First-principles data

According to r²SCAN, CuSbO3F (space group No. 2) has a constant-volume heat capacity at 50 K of 18.6 J/(mol K), a constant-volume heat capacity at 100 K of 49.8 J/(mol K), a constant-volume heat capacity at 200 K of 92.4 J/(mol K), a constant-volume heat capacity at 298 K of 115.2 J/(mol K), a constant-volume heat capacity at 600 K of 138.6 J/(mol K) and a constant-volume heat capacity at 1000 K of 145.2 J/(mol K).
At the r2SCAN+rVV10 level, Ba3Sr3Bi2N2 (space group No. 194) shows a constant-volume heat capacity at 50 K of 128 J/(mol K), a constant-volume heat capacity at 100 K of 186 J/(mol K), a constant-volume heat capacity at 200 K of 225 J/(mol K), a constant-volume heat capacity at 298 K of 237 J/(mol K), a constant-volume heat capacity at 600 K of 246 J/(mol K) and a constant-volume heat capacity at 1000 K of 248 J/(mol K).
At the r²SCAN level, SrZnO2 (space group No. 62) shows a constant-volume heat capacity at 50 K of 16.0 J/(mol K), a constant-volume heat capacity at 100 K of 43.2 J/(mol K), a constant-volume heat capacity at 200 K of 72.4 J/(mol K), a constant-volume heat capacity at 298 K of 84.8 J/(mol K), a constant-volume heat capacity at 600 K of 95.6 J/(mol K) and a constant-volume heat capacity at 1000 K of 98.0 J/(mol K).
According to r²SCAN, EuHgSn (space group No. 186) has a constant-volume heat capacity at 50 K of 46.8 J/(mol K), a constant-volume heat capacity at 100 K of 65.4 J/(mol K), a constant-volume heat capacity at 200 K of 72.3 J/(mol K), a constant-volume heat capacity at 298 K of 73.5 J/(mol K), a constant-volume heat capacity at 600 K of 74.4 J/(mol K) and a constant-volume heat capacity at 1000 K of 74.7 J/(mol K).
According to r²SCAN, K2Sn2Si2O7 (space group No. 164) has a constant-volume heat capacity at 50 K of 57 J/(mol K), a constant-volume heat capacity at 100 K of 124 J/(mol K), a constant-volume heat capacity at 200 K of 198 J/(mol K), a constant-volume heat capacity at 298 K of 239 J/(mol K), a constant-volume heat capacity at 600 K of 292 J/(mol K) and a constant-volume heat capacity at 1000 K of 312 J/(mol K).
At the r²SCAN level, ordered Ga0.25Al0.75N (space group No. 6) shows a constant-volume heat capacity at 50 K of 1.4 J/(mol K), a constant-volume heat capacity at 100 K of 7.4 J/(mol K), a constant-volume heat capacity at 200 K of 20.8 J/(mol K), a constant-volume heat capacity at 298 K of 31.0 J/(mol K), a constant-volume heat capacity at 600 K of 43.6 J/(mol K) and a constant-volume heat capacity at 1000 K of 47.4 J/(mol K).
According to r2SCAN+rVV10, Cu2CrSe4 (space group No. 121) has a constant-volume heat capacity at 50 K of 53.9 J/(mol K), a constant-volume heat capacity at 100 K of 105.7 J/(mol K), a constant-volume heat capacity at 200 K of 148.4 J/(mol K), a constant-volume heat capacity at 298 K of 161.7 J/(mol K), a constant-volume heat capacity at 600 K of 170.8 J/(mol K) and a constant-volume heat capacity at 1000 K of 173.6 J/(mol K).
According to r2SCAN+U, double perovskite La2CoFeO6 (space group No. 148) has a constant-volume heat capacity at 50 K of 32 J/(mol K), a constant-volume heat capacity at 100 K of 85 J/(mol K), a constant-volume heat capacity at 200 K of 162 J/(mol K), a constant-volume heat capacity at 298 K of 199 J/(mol K), a constant-volume heat capacity at 600 K of 235 J/(mol K) and a constant-volume heat capacity at 1000 K of 244 J/(mol K).
At the r²SCAN level, ScSeS (space group P-1) shows a constant-volume heat capacity at 50 K of 18.9 J/(mol K), a constant-volume heat capacity at 100 K of 42.9 J/(mol K), a constant-volume heat capacity at 200 K of 63.0 J/(mol K), a constant-volume heat capacity at 298 K of 69.0 J/(mol K), a constant-volume heat capacity at 600 K of 73.2 J/(mol K) and a constant-volume heat capacity at 1000 K of 74.4 J/(mol K).
At the r²SCAN level, ZnS2 (space group Pa-3) shows a constant-volume heat capacity at 50 K of 17.1 J/(mol K), a constant-volume heat capacity at 100 K of 40.2 J/(mol K), a constant-volume heat capacity at 200 K of 60.3 J/(mol K), a constant-volume heat capacity at 298 K of 67.2 J/(mol K), a constant-volume heat capacity at 600 K of 72.6 J/(mol K) and a constant-volume heat capacity at 1000 K of 74.1 J/(mol K).
At the r²SCAN level, zircon LuVO4 shows a constant-volume heat capacity at 50 K of 19.2 J/(mol K), a constant-volume heat capacity at 100 K of 51.6 J/(mol K), a constant-volume heat capacity at 200 K of 90.6 J/(mol K), a constant-volume heat capacity at 298 K of 111.0 J/(mol K), a constant-volume heat capacity at 600 K of 135.6 J/(mol K) and a constant-volume heat capacity at 1000 K of 144.0 J/(mol K).
At the r²SCAN level, Bi2P4O13 (space group No. 15) shows a constant-volume heat capacity at 50 K of 66 J/(mol K), a constant-volume heat capacity at 100 K of 142 J/(mol K), a constant-volume heat capacity at 200 K of 245 J/(mol K), a constant-volume heat capacity at 298 K of 308 J/(mol K), a constant-volume heat capacity at 600 K of 407 J/(mol K) and a constant-volume heat capacity at 1000 K of 446 J/(mol K).